Calculated properties

[r²SCAN] AuNaGe2Cl6 in Pa-3, (100) face: surface ionisation energy = 7.6 eV
[r²SCAN] Na4BaAs2 in R-3m, (11-20) surface, 12.5 Å film: surface ionisation energy = 3.4 eV
[r²SCAN] Ga2Ca3N4 in C2/c, (101) face, Ga-terminated, with N beneath, from the bulk band edges: surface ionisation energy = 3.2 eV
[HSE] α-Zr2N2S, (0001) face, terminated by half a layer of S, with Zr beneath, from the bulk band edges: surface ionisation energy = 6.7 eV
[HSE] PbLi8O6 in R-3, (2-1-13) face, Li-terminated, with Li, Li and 2 O beneath, from the bulk band edges: surface ionisation energy = 5.7 eV
[HSE] calcite (CaCO3), (10-14) face, O-terminated, with CaCO beneath, from the bulk band edges: surface ionisation energy = 7.5 eV
[r²SCAN] scheelite-type SrMoO4 in I41/a, (001) surface: surface ionisation energy = 7.4 eV
[r²SCAN] GaBeB3O7 in C2/m, (131) face: surface ionisation energy = 7.8 eV
[HSE] NbBr4 in C2/m, (20-1) surface, ending in 3 Br over Br, from the bulk band edges: surface ionisation energy = 6.8 eV
[r²SCAN] LuInO3 in Ibca, (111) surface: surface ionisation energy = 6.1 eV
[HSE] ordered BeTe0.75Se0.25 in P-4m2, (100) face, Be2Te2-terminated, with Be2TeSe beneath, from the bulk band edges: surface ionisation energy = 5.8 eV
[HSE] Na2Ni(SeO4)2·2H2O in P-1, (01-1) surface, ending in Na over H, from the bulk band edges: surface ionisation energy = 7.2 eV
[r²SCAN+rVV10] rock-salt NaCl in Fm-3m, (100) surface: surface ionisation energy = 7.0 eV [observed: NaCl (Fm-3m): surface ionisation energy 9 eV]
[r²SCAN] BiAuRb2 in Cmcm, (100) face: surface ionisation energy = 1.7 eV
[HSE] CdCu2GeTe2Se2 in C2, (11-1) face, CuTe-terminated, with CuSe beneath, from the bulk band edges: surface ionisation energy = 5.7 eV
[r²SCAN+rVV10] SbAsSe3 in P2_1/m, (012) face, terminated by half a layer of Se, with As beneath, from the bulk band edges: surface ionisation energy = 5.5 eV
[HSE] HgCd3SeTe3 in Cm, (010) face, 4.5 Å thick: surface ionisation energy = 5.9 eV
[r²SCAN] Pb5SSe3Te in I4mm, (100) face, 4.3 Å thick: surface ionisation energy = 5.0 eV
[r²SCAN+D4] Ge2SiP3 in C2/m, (20-1) face: surface ionisation energy = 5.5 eV
[r²SCAN+rVV10] C9H7NaO7 in P-1, (111) face, H-terminated, with H (out of HO), NaC2, O (out of HO) and O beneath, from the bulk band edges: surface ionisation energy = 6.2 eV
[r²SCAN] CaSiTeO6 in P6322, (10-12) surface: surface ionisation energy = 6.5 eV
[HSE] BiLa3Se6 in Cmc2_1, (010) face, Bi-terminated, with 3 Se and 3 La beneath, from the bulk band edges: surface ionisation energy = 6.1 eV
[r²SCAN] MgZn3S4 in I-42m, (110) surface, ending in MgZnS2 over Zn2S2, from the bulk band edges: surface ionisation energy = 6.2 eV
[HSE] ScSH in P-6m2, (11-20) face, 3.5 Å thick: surface ionisation energy = 6.7 eV